- CuZnSe$_{2}$ (space group R3m, rhombohedral): PET-OMat-S (machine-learned potential) unit cell volume (hexagonal axes) 265.5 Å³, number of atoms in the cell 12